Calculations on ordered W0.5Mo0.5 (space group Cmm2) with CHGNet 0.3.0 (machine-learned potential) yield a unit cell volume (16 atoms) of 257.3 Å³. Calculations on Fe4SnC2Se (space group P-6m2) with SevenNet-0 (machine-learned potential) yield a unit cell volume (Z = 1) of 95.81 Å³. Calculations on Sn2AgAuPd (space group P3m1) with HSE06 hybrid DFT yield a unit cell volume of 103.3 Å³ and a number of formula units Z of 1. Calculations on cerium oxytelluride (Ce2O2Te) (space group P-3m1) with HSE06 hybrid DFT yield a unit cell volume of 108.5 Å³ and a number of atoms in the cell of 5. With vdW-DF3-opt2, we obtain for NaCl-type terbium(III) nitride a unit cell volume (Z = 4) of 118.4 Å³ and a volume per atom of 14.80 Å³. With r2SCAN+rVV10, we obtain for HoNaCl4 (space group P2/c) a unit cell volume (12 atoms) of 314.9 Å³. Calculations on Cd3S2Se (space group Imm2) with r2SCAN meta-GGA yield a unit cell volume of 317.8 Å³ and a number of formula units Z of 2. Calculations on Co2Ru3Re (space group Amm2) with r2SCAN meta-GGA yield a unit cell volume of 151.3 Å³, a number of atoms in the cell of 12 and a volume per atom of 12.61 Å³. Calculations on HfGa2O5 (space group Cmcm) with r2SCAN meta-GGA yield a unit cell volume (Z = 4) of 383.7 Å³ and a volume per atom of 11.99 Å³. With DFT (PBEsol), we obtain for MnP-type tungsten monophosphide a unit cell volume of 114.2 Å³ and a number of atoms in the cell of 8. Calculations on In2B3N5 (space group Imm2) with PBE+D3 yield a unit cell volume (Z = 2) of 182.1 Å³ and a volume per atom of 9.106 Å³. Calculations on CaZrPt2 (space group P4/mmm) with optB88-vdW yield a unit cell volume of 82.44 Å³ and a number of atoms in the cell of 4. With r2SCAN+rVV10, we obtain for InBe2F7 (space group P2_1) a unit cell volume of 270.0 Å³ and a number of atoms in the cell of 20. With LAK, we obtain for InScN2 (space group P4/mmm) a unit cell volume of 49.53 Å³ and a number of formula units Z of 1. With HSE06+D3, we obtain for divanadium pentoxide (V2O5) (space group Pnma) a unit cell volume of 348.9 Å³ and a number of atoms in the cell of 28. With SevenNet-0 (machine-learned potential), we obtain for Pt6MoTa (space group P-6m2) a unit cell volume of 126.6 Å³ and a number of formula units Z of 1.